Rh3IrAl4 (P4/mmm, tetragonal) by HSE06 hybrid DFT => unit cell volume 105.0 Å³, number of formula units Z 1
Cs2MgGeCl6 (Fm-3m, cubic) by WC => unit cell volume 1097 Å³, number of formula units Z 4
Ca2PtSn (P4/mmm, tetragonal) by PET-OMAD-S (machine-learned potential) => cell volume (Z = 1) 93.80 Å³
B3N (Cmmm, orthorhombic) by optPBE-vdW => unit-cell volume 244.6 Å³, number of formula units Z 4, volume per atom 15.29 Å³
Ir by LAK => unit cell volume 58.48 Å³, number of atoms in the cell 4
GeBiF5 (C2/c, monoclinic) by SevenNet-0 (machine-learned potential) => cell volume (Z = 4) 559.3 Å³, volume per atom 19.98 Å³
TeO2 (Fdd2) by PET-OMAD-S (machine-learned potential) => unit cell volume (24 atoms) 370.5 Å³
NaLuPoTe (R-3m, rhombohedral) by DFT (PBEsol) => cell volume V (hexagonal axes) 740.6 Å³, number of formula units Z 6, volume per atom 30.86 Å³
Sr2Pb4Sb3As (Cm, monoclinic) by DFT (PBEsol) => unit cell volume 653.6 Å³, number of atoms in the cell 20
Cs3As2Cl9 (P-3m1, trigonal) by r2SCAN+rVV10 => cell volume V 412.9 Å³, number of formula units Z 1
Lu3BC3 (Cmcm, orthorhombic) by r2SCAN+rVV10 => cell volume 383.0 Å³, number of formula units Z 4
SnGeSi12 (R3m, rhombohedral) by GFN1-xTB (tight binding) => unit cell volume (hexagonal axes, 42 atoms) 954.2 Å³
Cu6PNbS8 (P-4m2, tetragonal) by HSE06 hybrid DFT => unit cell volume (16 atoms) 362.7 Å³, volume per atom 22.67 Å³
CuGaSiSe4 (Aem2, orthorhombic) by DFT (PBEsol) => unit cell volume 631.8 Å³, number of atoms in the cell 28
Y3Au2In4 (C2/m) by r2SCAN meta-GGA => cell volume V 433.1 Å³, number of atoms in the cell 18
Rb3Na2I5 (Immm, orthorhombic) by mBEEF => unit cell volume 860.7 Å³, number of atoms in the cell 20